CuIn0.233Rh0.767O2 [R-3m], random alloy by r2SCAN -> ΔH_mix 3.5 meV atom⁻¹, regular-solution interaction parameter 0.078 eV per shared site, ρ_calc 6.89 g/cc, relative volume of mixing ΔV_mix/V_Vegard -0.1 %